crystal & symmetry & theory & remark & energy of mixing ΔE_mix (reference states: SnSi3 and SnPb3, both in space group R3m) [meV atom⁻¹] \\
\hline
ordered Sn0.5Si0.5Pb & R3m, rhombohedral & PET-OMat-S (machine-learned potential) & doubtful: the cell and its end members may not have kept one structure & 134.1 \\